When rhombohedral ordered Ga0.5Al0.5F3 (#148) is calculated with r2SCAN, the calculated slope of the minimum direct gap vs. ln(V/V0) is -4.43 eV and the K is 37.8 GPa.
We ran r2SCAN+rVV10 on orthorhombic Ca2GeS4 (#62) and found that its calculated slope of the minimum direct gap vs. ln(V/V0) is -0.70 eV and its K is 45.4 GPa.
We ran r2SCAN+rVV10 on triclinic As2Se2S (#2) and found that its calculated slope of the minimum direct gap vs. ln(V/V0) is 0.61 eV and its K is 14.1 GPa.
When MoP3O9 (Cc) is calculated with r2SCAN+U, the calculated slope of the minimum direct gap vs. ln(V/V0) is -3.60 eV, the logarithmic volume derivative of the magnetic moment is 0.00 and the K is 51.0 GPa.
When La2MoO6 (C2/c) is calculated with r2SCAN, the calculated slope of the minimum direct gap vs. ln(V/V0) is 1.82 eV and the K is 95.4 GPa.